URh5Zn2 [I4/mmm, tetragonal] | r²SCAN | interband part of Im ε(ω) at a photon energy of 3 eV 26 | interband part of Im ε(ω) at a photon energy of 5 eV 10
Ce2UNpN4 [P2/m, monoclinic] | r²SCAN | N 2p contribution to N(EF) in states per eV per N atom 0.022
LaY7O12 [I2_12_12_1, orthorhombic] | r²SCAN | Pugh's ratio B/G 2.34 | longitudinal wave velocity 6.61 km/s | vt 3.45 km/s | average sound velocity 3.86 km/s | Debye temperature TD 462 K | glass limit of κ_lat 1.2 W/(m K)
junction between GaSb0.0625As0.9375 and Ga0.5625Al0.4375As, strained to In0.6875Al0.3125P (001) | HSE06 with spin–orbit coupling | conduction-band offset (Ga0.5625Al0.4375As minus GaSb0.0625As0.9375) 0.428 eV | valence-band offset (GaSb0.0625As0.9375 minus Ga0.5625Al0.4375As) 0.312 eV | calculated energy gap of GaSb0.0625As0.9375 0.938 eV | calculated energy gap of Ga0.5625Al0.4375As 1.678 eV
Ti2PdCu [P4/mmm, tetragonal] | r²SCAN | Ti 3d contribution to N(EF) in states per eV per Ti atom 1.08 | Pd 4d contribution to N(EF) in states per eV per Pd atom 0.27 | Cu 3d contribution to N(EF) in states per eV per Cu atom 0.16
Hf4ZrN6 [Cmcm, orthorhombic] | HSE | calculated electronic band gap 0.00 eV
ZrCrIn5 [P4/mmm, tetragonal] | r²SCAN | volume per atom 22.4 Å³ per atom
amorphous Si85Al9Sr6 oxide | r2SCAN+rVV10 (remark: a learned potential made the glass) | Cahill-Pohl lower limit to the thermal conductivity at 300 K 1.0 W/(m K) | Cahill–Pohl κ_min in the high-temperature limit 1.2 W/(m K) | longitudinal speed of sound 5.68 km/s | vT 3.44 km/s
HfPd9Sn2 [P4/mmm, tetragonal] | r²SCAN | principal component of the electric field gradient at the hafnium site 1.47 ×10²¹ V/m² | EFG asymmetry parameter η at the Hf site 0.00 | Hf NQCC (absolute value) 119 MHz | highest zero-field quadrupole resonance frequency of the Hf nuclei 25.6 MHz | principal component of the electric field gradient at the tin site 0.51 ×10²¹ V/m² | EFG asymmetry parameter η at the Sn site 0.00
BaAuN [C2/m] | HSE | magnitude of the largest N magnetic moment within atomic spheres 0.24 μB
strontium uranate (SrUO4) [R-3m, rhombohedral] | r2SCAN shifted to the HSE06 gap | static index of refraction (electronic only) 2.26 | high-frequency dielectric constant 5.09 | refractive index n (λ = 589 nm) 2.37 | Δn (long-wavelength limit) 0.067 | birefringence value (Δn) at λ = 589 nm 0.139 | Abbe number Vd 14
Sc2Mo3Si4 [Pnma], (001) surface, ending in Sc2Mo2 over Si | r²SCAN | directionally averaged tensile surface stress 1.6 N/m
Ca3Cd2Ga [P-3m1, trigonal] | r²SCAN | reflectance at 450 nm 59 % | reflectance at 550 nm 50 % | reflectance at 633 nm 59 % | reflectance at 650 nm 59 %
thallium(I) arsenate (Tl3AsO4) [P6_3, hexagonal] | r²SCAN | calculated lowest direct bandgap including spin-orbit interaction 2.99 eV
PdS2 on WSSe | HSE06 with r2SCAN's spin-orbit shift | calculated energy gap of WSSe 1.90 eV | calculated energy gap of PdS2 2.21 eV
GaNbO4 [F-43m] | mBEEF (remark: doubtful) | hole effective mass mh* harmonically averaged over directions 4.201 m_e
Sr2Pt4As3 [I-4m2] | r²SCAN (remark: metallic, and in good metals electrons carry most of the heat) | Pugh's ratio B/G 4.66 | longitudinal wave velocity 3.68 km/s | vt 1.50 km/s | average sound velocity 1.70 km/s | Debye temperature TD 185 K | glass limit of κ_lat 0.49 W/(m K)
P63mc GaN(0001)A on P-6m2 GaSe(0001) | r2SCAN+rVV10 | work of separation 0.42 J m-2 | shortest film–substrate distance 1.83 Å | potential step due to the interface dipole -0.26 eV
NaCSO3Cl3·H2O [P2_1/c, monoclinic] | r2SCAN+rVV10 | in-plane electron effective mass 4.2 m_e | DOS effective mass md* of the conduction band 8.6 m_e | electron effective density of states (Nc) at 300 K 6.3e+20 cm⁻³ | energy separation to the next conduction band 0.00 eV | hole mass 22 m_e | in-plane effective mass of holes 18 m_e
MoP2 [Cmc21], In substituting for Mo, 8.33% In | r2SCAN+D3(BJ) | N(E) within ~0.4 eV of EF 0.221 states/eV per atom
cubic GaSb(110)/post-perovskite CaPtO3(110) heterojunction | r2SCAN+rVV10 with HSE06 band edges | valence-band offset (GaSb minus CaPtO3) 0.989 eV | conduction-band offset (GaSb minus CaPtO3) -1.51 eV
P-6m2 MoP(10-11) on Fm-3m CrN(100) | r2SCAN+rVV10 (remark: this method failed a lab check: work of separation) | work of separation 2.80 J m-2
Ti4MnSb2 [I4/mcm, tetragonal] | r²SCAN | DOS(EF) (with SOC) 0.41 per eV per atom
Hf2Ti3Ir [P63/mmc] | r²SCAN | 5d orbital population per Hf atom (occupied states) 3.1 | EF-referenced center of mass of the occupied Hf 5d partial DOS -1.27 eV | 3d orbital population per Ti atom (occupied states) 2.9 | EF-referenced center of mass of the occupied Ti 3d partial DOS -1.34 eV | 5d orbital population per Ir atom (occupied states) 7.9 | EF-referenced center of mass of the occupied Ir 5d partial DOS -3.40 eV
Np3(SH)S5 [Cmc2_1, orthorhombic] | r²SCAN | electronic density of states at the Fermi level N(EF) 0.40 per eV per atom
MgCd2Zn3S6(10-10) [P31m, trigonal], thickness t = 5.9 Å | HSE | calculated direct gap Eg,dir 3.589 eV
DyCu3Mn4O12 [Im-3] | r2SCAN+U (remark: 4f moments left out) | relative change in magnetic moment per unit volumetric strain, (dM/M)/(dV/V) 0.75 | bulk modulus of elasticity 221 GPa
BiInS3 [Pnma, orthorhombic], evaluated at temperature T = 300 K | r2SCAN+rVV10 | cubic anharmonic force as a percentage of the harmonic force at classical thermal displacements 18 | percentage share of four-phonon interactions in the scattering of heat-conducting phonons 7 | percentage of lattice thermal conductivity from wave-like tunnelling 15
Rb2AgInCl6 [R-3] | r2SCAN+rVV10 | principal component of the electric field gradient at the indium site 0.55 ×10²¹ V/m² | EFG asymmetry parameter η at the In site 0.00 | In NQCC (absolute value) 10.2 MHz | highest zero-field quadrupole resonance frequency of the In nuclei 1.70 MHz | principal component of the electric field gradient at the chlorine site 13.4 ×10²¹ V/m² | EFG asymmetry parameter η at the Cl site 0.01
Na2Zn4W4SiO16F6 [P-1, triclinic] | r2SCANh | calculated electronic band gap 4.41 eV
UB4O8 [C2/c] | HSE | magnitude of the largest U magnetic moment within atomic spheres 1.74 μB
RbBiGeS4 [P2_1/c, monoclinic] | HSE | formation energy per atom -0.70 eV atom⁻¹